BaPtSn2Ge (I4mm, No. 107) | r2SCAN meta-GGA | resistivity times mean free path along worst axis 26.3 ×10⁻¹⁶ Ω m²
antiperovskite Ti3AlN, +1.2% uniaxial strain along [001] | MACE-MPA-0 (machine-learned potential) | energy relative to the unstrained cell 1.205 meV/atom | uniaxial stress, positive in tension 2.276 GPa